Mn$_{3}$Co [Immm] | r2SCAN | E$_{f}$: -0.12 eV per atom